Calculated properties

orthorhombic dibarium ferrite (Ba2Fe2O5) [Imma] by r2SCAN+U => max. phonon frequency 810 cm-1, highest LO phonon frequency at Γ 808 cm-1, arithmetic mean of the phonon frequencies 278 cm-1, Debye temperature θD from the average phonon frequency 534 K, width of the largest phonon bandgap 63 cm-1, vibrational zero-point energy 51.7 meV per atom
olivine-type lithium magnesium phosphate by r2SCAN => max. phonon frequency 1191 cm-1, highest LO phonon frequency at Γ 1191 cm-1, arithmetic mean of the phonon frequencies 485 cm-1, Debye temperature θD from the average phonon frequency 931 K, width of the largest phonon bandgap 276 cm-1, vibrational zero-point energy 90.3 meV per atom